Computed values

Lu3GaGe in Pmc21
functional: DFT (r2SCAN)
magnetic moment: 0.00 Bohr magnetons per atom

triclinic NaCa₄As₃ in P1
functional: DFT (r2SCAN)
magnetic moment: 0.00 Bohr magnetons per atom

orthorhombic Na₂CoS₂ in Ibam
functional: DFT-PBE
magnetic moment: 0.00 Bohr magnetons per atom

hexagonal EuTa₃Se₆ in P6₃22
functional: DFT (r2SCAN)
magnetic moment: 0.68 Bohr magnetons per atom

orthorhombic ScCoC₂ in Amm2
functional: DFT (r2SCAN)
magnetic moment: 0.00 Bohr magnetons per atom

PbCl2·2H2O in P1
functional: r²SCAN+rVV10
magnetic moment: 0.00 Bohr magnetons per atom

tetragonal CaLaMn₂Ge₂ in P4mm
functional: DFT-PBE
magnetic moment: 0.00 Bohr magnetons per atom

orthorhombic Cs₂S₂O₇ in Imm2
functional: DFT (r2SCAN)
magnetic moment: 0.00 Bohr magnetons per atom

tetragonal LiZnMn₂Te₄ in I4̄
functional: DFT-PBE
magnetic moment: 1.12 Bohr magnetons per atom

rhombohedral Cd₃Zn₂Cl₁₀ in R3̄m
functional: r²SCAN+rVV10
magnetic moment: 0.00 Bohr magnetons per atom

orthorhombic Na₂LiIn₂Bi₃ in Cmcm
functional: r²SCAN+rVV10
magnetic moment: 0.00 Bohr magnetons per atom

monoclinic LiNiO₂ in C2/m
functional: r²SCAN+U
magnetic moment: 0.00 Bohr magnetons per atom

Mg2W3O8 in P63mc
functional: DFT (r2SCAN)
magnetic moment: 0.00 Bohr magnetons per atom

clinopyroxene NaGe₂VO₆
functional: r²SCAN+U
magnetic moment: 0.00 Bohr magnetons per atom

Ni3In in P63/mmc
functional: DFT (r2SCAN)
magnetic moment: 0.00 Bohr magnetons per atom

Mg4Pt5ZnGe5 in I-4
functional: DFT (r2SCAN)
magnetic moment: 0.00 Bohr magnetons per atom

monoclinic K₃Cu₃AuF₁₂ in C2/c
functional: DFT (r2SCAN)
magnetic moment: 0.00 Bohr magnetons per atom

GdPt2B2C in I4/mmm
functional: DFT (r2SCAN)
magnetic moment: 0.00 Bohr magnetons per atom

ZrFeSb in Pnma
functional: DFT (r2SCAN)
magnetic moment: 0.00 Bohr magnetons per atom

cubic BaPdIn in P2₁3
functional: DFT-PBE
magnetic moment: 0.00 Bohr magnetons per atom

cubic PdSnSb in F4̄3m
functional: DFT (r2SCAN)
magnetic moment: 0.00 Bohr magnetons per atom

CrOsP in Pnma
functional: DFT (r2SCAN)
magnetic moment: 0.00 Bohr magnetons per atom

rhombohedral NaLuO₂ in R3̄m
functional: r²SCAN+rVV10
magnetic moment: 0.00 Bohr magnetons per atom

tetragonal PbAu₂F₈ in I422
functional: hybrid DFT (HSE06)
magnetic moment: 0.00 Bohr magnetons per atom